First-principles data

| Formula | Symmetry | Case | Method | Result |
|---|---|---|---|---|
| ditantalum boride | I4/mcm, #140 | - | r2SCAN, from the Fermi surface | direction-averaged plasma frequency 4.60 eV |
| KSr3SnCl3 | Pm-3m | - | HSEsol | calculated smallest direct gap 0.57 eV; calculated E_g (with SOC) 0.46 eV; crystallographic density D_x 3.40 g cm⁻³; energy above the lowest-energy combination of other phases 60 meV atom⁻¹ |
| LaDy3Ge3S12 | R3c | temperature: 300 | Boltzmann equation in PET-OMat, on a structure that the potential relaxed and DFT didn't | direction-averaged lattice thermal conductivity at 300 K from the phonon BTE with a machine-learning interatomic potential 0.43 W/mK; MLIP-BTE lattice thermal conductivity κ_L in the best-conducting direction at 300 K 0.61 W/mK; lattice contribution to the thermal conductivity at 300 K, minimized over direction (Boltzmann equation, ML interatomic potential) 0.34 W/mK; lattice thermal conductivity anisotropy ratio κ_max/κ_min at 300 K (BTE, machine-learned potential) 1.76; directionally averaged lattice thermal conductivity κ_L of the isotopically pure crystal at 300 K from the phonon BTE with an ML potential 0.43 W/mK; average phonon linewidth-to-frequency ratio at 300 K from the Boltzmann transport equation with a machine-learned interatomic potential 4.4 % |
| TaCuAl | Cmcm | - | r²SCAN | crystallographic density D_x 10.50 g cm⁻³; atomisation energy per atom 5.48 eV per atom; DOS(E_F) 0.40 per eV per atom |